Calculated properties

Q: What does r²SCAN+rVV10 with HSE06 band edges give for Mg on Tb's site in Cs3Tb2DyS6 in C2/m?
A: The N_unpaired (excluding 4f, q = +1) is 0.00, the N_unpaired (excluding 4f, q = 0) is 1 and the N_unpaired (excluding 4f, q = -1) is 0.00.

Q: What does r²SCAN with HSE06 band edges give for Tb on Ti's site in beta-Al2TiO5 in Cmcm (remark: further charges may be stable)?
A: The N_unpaired (excluding 4f, q = +3) is 0.00, the N_unpaired (excluding 4f, q = 0) is 1 and the N_unpaired (excluding 4f, q = -1) is 0.00.

Task: estimate the r²SCAN with HSE06 band edges result for a Tb dopant on a Sr site (Tb_Sr) in Sr3SbBO3 in #194 (2b (0, 0, 0.25)) (remark: further charges may be stable).
Answer: N_unpaired (excluding 4f, q = +1) 0.00 and N_unpaired (excluding 4f, q = 0) 1

Q: What does r²SCAN with HSE06 band edges give for an Er antisite on the Hf site (Er_Hf) in Er2HfS5 in #62 (remark: further charges may be stable)?
A: The N_unpaired (excluding 4f, q = 0) is 1 and the N_unpaired (excluding 4f, q = -1) is 0.00.

Q: What does r²SCAN+rVV10 with HSE06 band edges give for a Zr dopant on a Pr site (Zr_Pr) in CsPrS2 in #166 (remark: further charges may be stable)?
A: The N_unpaired (excluding 4f, q = +1) is 0.00 and the N_unpaired (excluding 4f, q = 0) is 1.

Q: What does r²SCAN with HSE06 band edges give for Dy vacancy in DyNiBi in F-43m (remark: further charges may be stable)?
A: The N_unpaired (excluding 4f, q = -2) is 1 and the N_unpaired (excluding 4f, q = -3) is 0.00.

Task: estimate the r²SCAN with HSE06 band edges result for a Dy dopant on a Ba site (Dy_Ba) in BaMg3TiN4 in #8 (remark: further charges may be stable).
Answer: N_unpaired (excluding 4f, q = +1) 0.00 and N_unpaired (excluding 4f, q = 0) 1

Task: estimate the r²SCAN with HSE06 band edges result for a Nd interstitial (Nd_i) in α-neodymium metaborate.
Answer: N_unpaired (excluding 4f, q = +3) 0.00, N_unpaired (excluding 4f, q = +2) 1, N_unpaired (excluding 4f, q = 0) 1 and N_unpaired (excluding 4f, q = -2) 1

Q: What does r²SCAN with HSE06 band edges give for a Nd dopant on a Ca site (Nd_Ca) in calcium magnesium nitride in #164 (remark: further charges may be stable)?
A: The N_unpaired (excluding 4f, q = +1) is 0.00 and the N_unpaired (excluding 4f, q = 0) is 1.